## cubic Li4H3I in No. 221
DFT-PBEsol results
Debye temperature from elastic constants: 399.9 K

## TiCrH4 in P4/mmm, no spin
DFT-r2SCAN results
density ρ: 4.58 g/cm^3
E_coh: 3.12 eV per atom
DOS at E_F: 0.592 per eV per atom

## rhombohedral As2Te2Se in No. 166, temperature: 600, doping: 20
a relaxation time of 10 fs in r2SCAN results
maximum n-type power factor at 600 K (τ = 10 fs): 141.2 μW/(cm K²)
p-type PF_max (600 K, τ = 10 fs): 74.3 μW/(cm K²)

## cubic Lu3In in No. 221
DFT-r2SCAN results
ΔE_f: -0.28 eV per atom

## Sr2ZrHfO6 in P4/mmm, at 16 GPa
HSE06@PBE results
calculated bandgap energy: 5.50 eV

## cubic Li2S
time-dependent LDA results
main EELS peak energy (TDDFT): 18.2 eV

## Rb2PdBr4 in I4/mmm, (112) surface
r2SCAN+rVV10 results
surface energy σ: 0.19 J m-2

## tetragonal Ni2CuCdN in No. 123
PBEsol with the coupling to phonons results
Sommerfeld coefficient: 4.17 mJ/(mol K²)